At the r2SCAN+SOC level, n-type conduction in BaAl2As2 (P21/c, #14) shows a Seebeck coefficient at 900 K (doping 1e+18 per cm³) of -679 μV/K, a Seebeck coefficient at 900 K (doping 1e+19 per cm³) of -490 μV/K, a Seebeck coefficient at 900 K (doping 1e+20 per cm³) of -295 μV/K and a Seebeck coefficient at 900 K (doping 1e+21 per cm³) of -123 μV/K.